Computed values

According to r²SCAN, PdCr3O8 [C2/m] has a volume of the conventional unit cell of 293.5 Å³, a number of formula units Z of 2 and a volume per atom of 12.23 Å³.
According to DFT-LDA, MgPdSn [F-43m] has a volume of the conventional unit cell (12 atoms) of 239.2 Å³.
According to r²SCAN, thorium diantimonide [P4/nmm] has a volume of the conventional unit cell (6 atoms) of 179.0 Å³.
According to vdW-DF3-opt1, tetragonal scheelite bismuth vanadium tetraoxide has a volume of the conventional unit cell (Z = 4) of 303.9 Å³.
At the HSE06+D3 level, chalcopyrite CuGaS2 [I-42d] shows a volume of the conventional unit cell of 291.2 Å³ and a number of formula units Z of 4.
At the r²SCAN level, Be3IrNi [I4mm] shows a volume of the conventional unit cell (Z = 2) of 95.60 Å³.
At the PBEsol+D3 level, AlGa2PAs2 [Imm2] shows a volume of the conventional unit cell of 261.6 Å³ and a number of formula units Z of 2.
At the r²SCAN level, In6Ir4La [I-42m] shows a volume of the conventional unit cell of 482.2 Å³ and a number of atoms in the cell of 22.
At the SevenNet-0 (machine-learned potential) level, monoclinic copper germanium sulphide [Cc] shows a volume of the conventional unit cell (24 atoms) of 450.7 Å³.
At the GGA-PBEsol level, HfZr2PdNi3Sb4 [Pm] shows a volume of the conventional unit cell (Z = 1) of 207.2 Å³ and a volume per atom of 18.84 Å³.
According to r²SCAN, Nb2MgSi [Pmc2_1] has a volume of the conventional unit cell (80 atoms) of 1438 Å³.
According to GGA-PBEsol, WTa2Ti [P4/mmm] has a volume of the conventional unit cell (4 atoms) of 67.23 Å³.